Calculated properties

According to r²SCAN+U, Li2VF5·H2O (space group P-1) has a unit cell volume of 219.1 Å³ and a number of formula units Z of 2.
According to PBEsol, HP-Bi2O3 (space group P31c) has a conventional cell volume of 306.5 Å³ and a number of formula units Z of 4.